Eu2ZnO2BrCl (I4mm) / r2SCAN meta-GGA / magnetization 1.25 T
MnMg2N3 (Cmc21) / r2SCAN and HSE06 / maximum TSM electromechanical coupling k² 60.5 % / maximum effective transverse piezoelectric stress constant of a clamped thin film 5.43 C m⁻² / energy harvesting figure of merit in the optimum orientation 101 GPa